Compound; Space group; Method; Remark; Result
monoclinic LaTiAg6; Pm; r2SCAN meta-GGA; -; total spin moment 0.00 μB per formula unit
rhombohedral lithium manganese(III) oxide (LiMnO2); R3m; r²SCAN+rVV10; not the ground state; net moment 4.0 μB/formula unit
monoclinic Ba4SbI5; C2/m; HSEsol; -; net moment per formula unit 0.00 μB
orthorhombic Na4MnAuO5; Cmcm; r2SCAN meta-GGA; another spin order may be lower; net magnetic moment 4.00 μB per formula unit
cubic barium nickel tungstate (Ba2NiWO6); Fm-3m; r²SCAN+U; in its own antiferromagnetic order; total magnetic moment per formula unit 0.00 μB
VO; Pmmn; r²SCAN+rVV10; -; total magnetic moment per formula unit 0.00 μ_B
orthorhombic NiAlTaO6; Pnn2; r²SCAN+U; -; total spin moment 0.00 μB per formula unit
triclinic Cu2InAlSe3S; P1; HSE06 hybrid DFT; -; total magnetic moment 0.00 μB per formula unit